DFT results

Q: What does r2SCAN+rVV10 give for ordered K₀.₅Na₀.₅BiCl₄ (P2/m)?
A: The effective electron mass in the b direction is 0.30 m0, the electron effective mass m_e* along the c direction is 2.1 m0 and the m_e* (⊥ bc) is 34 m0.

Q: What does r2SCAN+rVV10 give for YAuTe₂ (Ima2)?
A: The electron m* (∥ a) is 0.081 m0, the effective electron mass in the b direction is 0.17 m0 and the electron effective mass m_e* along the c direction is 1.6 m0.

Task: estimate the r2SCAN+U+rVV10 result for Tl₂MnCl₅ (Cm).
Answer: effective electron mass in the b direction 1.6 m0 and electron effective mass m_e* along the c direction 2.1 m0

Q: What does r2SCAN+U give for RbMn(PO₄)₂ (P1̄)?
A: The electron effective mass m_e* at 23° to [11̄1] is 1.6 m0, the electron effective mass m_e* at 16° to [111̄] is 2.7 m0 and the conduction-band effective mass 29° off the ac-plane normal is 31 m0.

Task: estimate the r2SCAN+rVV10 result for NaBeInF₄ (P2₁/m).
Answer: effective electron mass in the b direction 0.59 m0, electron m* (∥ a) 1.1 m0 and effective mass of electrons along the ab-plane normal 27 m0

Q: What does r2SCAN+rVV10 give for AgGaCl₅ (C2/c)?
A: The electron effective mass m_e* along the c direction is 0.87 m0.

Task: estimate the r2SCAN+U result for Sr2UZrO6 (P21/c).
Answer: effective electron mass in the b direction 1.6 m0, electron effective mass m* along a direction tilted 15° from the reciprocal axis a* 2.3 m0 and electron m* at 15° relative to the c axis 4.1 m0

Task: estimate the DFT-r2SCAN result for CuScW₂O₈ (C2/c).
Answer: effective electron mass in the b direction 1.8 m0, electron effective mass m_e* at 24° to [101] 1.8 m0 and electron effective mass m_e* at 11° to [101̄] 3.8 m0